DFT results

Within DFT (r2SCAN), hexagonal PaPuGa₆ (P6̄m2) is found to have a ratio of absorption cross-section to particle volume for a small sphere suspended in water at wavelengths of 400 to 700 nm of 12 μm²/μm³ and a ratio of absorption cross-section to particle volume for a small sphere suspended in water at wavelengths of 700 to 1350 nm of 3.7 μm²/μm³. rhombohedral Ni₃WO₆ (R3) was studied in r²SCAN+U, where its E_f equals -1.60 eV/atom. LaGa₀.₂₅Sc₀.₇₅O₃/SrSnO₃ on a (001) SrHf₀.₂₅Sn₀.₇₅O₃ substrate was studied in a dielectric-dependent hybrid + spin-orbit coupling (remark: this method failed a lab check: barrier for electrons), where its CBO (second layer relative to the first layer) equals -2.697 eV. Within DFT (r2SCAN), orthorhombic Cr₅B₆ (Cmmm) is found to have a calculated band gap of 0.00 eV.